First-principles data

GGA-PBEsol gives Y2ScInN4 (Pmmm, #47) a conventional cell volume of 105.5 Å³, a number of formula units Z of 1 and a volume per atom of 13.18 Å³. rVV10 gives Cs2CuNbSe4 (Fddd, #70) a conventional cell volume of 2143 Å³ and a number of atoms in the cell of 64. HSE gives Cu2ZnSiTe2S2 (C2, #5) a conventional cell volume (16 atoms) of 355.8 Å³. GGA-PBEsol predicts that NaGeSb (R3m) has a conventional cell volume (hexagonal axes, 9 atoms) of 247.4 Å³. GGA-PBEsol gives Na2AgTlF6 (R3) a conventional cell volume (hexagonal axes, 30 atoms) of 454.3 Å³ and a volume per atom of 15.14 Å³. MACE-MPA-0 (machine-learned potential) predicts that ScHg2SbO6 (Fm-3m, #225) has a conventional cell volume (Z = 4) of 531.6 Å³. r²SCAN predicts that TiNbRuAl2 (I4mm, #107) has a conventional cell volume of 154.6 Å³ and a number of atoms in the cell of 10. vdW-DF2 gives Y2WN4 (Fddd, #70) a conventional cell volume (Z = 8) of 893.9 Å³. WC predicts that Fe2Cu3Ge (P6_3/mmc, #194) has a conventional cell volume (12 atoms) of 147.0 Å³ and a volume per atom of 12.25 Å³. r²SCAN gives Hf2Ir2Co2InGa (P-4m2, #115) a conventional cell volume of 124.0 Å³, a number of formula units Z of 1 and a volume per atom of 15.50 Å³. GGA-PBEsol predicts that Pt2AuIn (I4/mmm, #139) has a conventional cell volume (8 atoms) of 131.7 Å³ and a volume per atom of 16.46 Å³. r²SCAN predicts that Ba3CuSb2O9 (Cmc2_1, #36) has a conventional cell volume of 843.6 Å³ and a number of formula units Z of 4. HSE gives Cd5S2Se3 (R3m) a conventional cell volume (hexagonal axes) of 826.5 Å³ and a number of formula units Z of 3. PET-MAD-S 1.6 (machine-learned potential) predicts that Cd3Hg2ZnTe6 (Cm) has a conventional cell volume (Z = 2) of 818.0 Å³. MS2 gives Mo2WAl (Fm-3m) a conventional cell volume of 244.0 Å³ and a number of atoms in the cell of 16. r²SCAN gives Na4Mn3NbS8 (R-3m, #166) a conventional cell volume (hexagonal axes) of 917.3 Å³, a number of formula units Z of 3 and a volume per atom of 19.11 Å³. HSE predicts that TaSiP2 (Amm2, #38) has a conventional cell volume of 124.3 Å³, a number of formula units Z of 2 and a volume per atom of 15.54 Å³. r²SCAN+D3 gives C15 YIr2 a conventional cell volume of 423.4 Å³ and a number of atoms in the cell of 24. PET-OMat-S+D3(BJ) (machine-learned potential) gives BGa3Al3Sb7 (R3m, #160) a conventional cell volume (hexagonal axes, Z = 3) of 1149 Å³. MACE-MPA-0+D3(BJ) (machine-learned potential) gives Ti2CO2 (I-4m2) (remark: doubtful: it relaxed to a cell whose proportions differ from the given one's by over 8%) a conventional cell volume of 118.5 Å³ and a number of atoms in the cell of 10. r²SCAN gives Zn16RhSi15O48 (P1) a conventional cell volume of 883.2 Å³, a number of formula units Z of 1 and a volume per atom of 11.04 Å³. PET-OMAD-S+D3(BJ) (machine-learned potential) gives GaBNP (P-6m2) a conventional cell volume (Z = 1) of 56.48 Å³. r²SCAN+U predicts that TbCu3Fe4O12 (Im-3, #204) has a conventional cell volume (Z = 2) of 400.4 Å³ and a volume per atom of 10.01 Å³. HSE predicts that β-cristobalite SiO2 (I-42d, #122) has a conventional cell volume (12 atoms) of 185.8 Å³ and a volume per atom of 15.49 Å³. r²SCAN predicts that Ta4VB2As (I4/mcm, #140) has a conventional cell volume of 430.4 Å³ and a number of atoms in the cell of 32. r²SCAN predicts that Sr2PdH4 (Cmc21) has a conventional cell volume of 438.2 Å³ and a number of atoms in the cell of 28. r²SCAN+rVV10 predicts that CsAgTe (P63/mmc) has a conventional cell volume (Z = 2) of 219.7 Å³ and a volume per atom of 36.62 Å³. PET-MAD-S 1.6 (machine-learned potential) gives Y2Cu2Ga (C2/c) a conventional cell volume of 392.1 Å³ and a number of formula units Z of 4. CAM-B3LYP predicts that KLi2Sb (Amm2) has a conventional cell volume of 236.8 Å³ and a number of formula units Z of 2. PET-OMat-S (machine-learned potential) gives half-Heusler MgNiBi a conventional cell volume (12 atoms) of 245.3 Å³ and a volume per atom of 20.44 Å³. GGA-PBEsol predicts that LiMnPO5 (P-1, #2) has a conventional cell volume (Z = 2) of 158.4 Å³. HSE06+D3(BJ) predicts that I8BrCl3 (P1, #1) has a conventional cell volume (Z = 1) of 459.7 Å³.